With r2SCAN+U, we obtain for BiMnPaO6 (space group P312, No. 149) a ΔE to next VB (same spin) of 0.46 eV.

Calculations on CsCdVCl6 (space group C2, No. 5) with r2SCAN+U+rVV10 yield a ΔE to next VB (same spin) of 0.00 eV.

With DFT-r2SCAN, we obtain for KCoVSe3 (space group P21/m, No. 11) a ΔE to next VB (same spin) of 0.10 eV.

Calculations on Ba2CmF8 (space group C2/m, No. 12) with DFT-r2SCAN yield a ΔE to next VB (same spin) of 0.18 eV and an energy spacing ΔE between the α- and β-spin valence-band tops of 0.44 eV.

With r2SCAN+U, we obtain for Cu2CoF6 (space group C2/m, No. 12) a ΔE to next VB (same spin) of 0.00 eV.

With r2SCAN+U, we obtain for Ca2AlVO5 (space group Cm, No. 8) a ΔE to next VB (same spin) of 0.12 eV.

Calculations on MnTa2O6 (space group P-31m, No. 162) with r2SCAN+U yield a ΔE to next VB (same spin) of 0.02 eV.

With r2SCAN+U+rVV10, we obtain for RbMnSnBr5 (space group C2/c, No. 15) a ΔE to next VB (same spin) of 0.48 eV.

With r2SCAN+rVV10, we obtain for Li2PbTcCl8 (space group P-1, No. 2) a ΔE to next VB (same spin) of 0.05 eV.

Calculations on Cu2FeGaO4 (space group P-3m1, No. 164) with r2SCAN+U yield a ΔE to next VB (same spin) of 0.00 eV.

With r2SCAN+U, we obtain for La2FeGaO6 (space group P21/c, No. 14) a ΔE to next VB (same spin) of 0.23 eV.

Calculations on Rb2PaPu2S6 (space group C2/m) with r2SCAN+rVV10 yield a ΔE to next VB (same spin) of 0.66 eV.

Calculations on Ca3Fe2N4 (space group Imm2, No. 44) with DFT-r2SCAN yield a ΔE to next VB (same spin) of 0.00 eV.

Calculations on Tutton salt Cs2Cu(SO4)2·6H2O with DFT-r2SCAN yield a ΔE to next VB (same spin) of 0.00 eV and an energy spacing ΔE between the α- and β-spin valence-band tops of 0.66 eV.

Calculations on Sr4Mn3O10 (space group Cmce, No. 64) with r2SCAN+U yield a ΔE to next VB (same spin) of 0.00 eV.

With DFT-r2SCAN, we obtain for K2CuPdF6 (space group I4/mmm, No. 139) a ΔE to next VB (same spin) of 0.52 eV.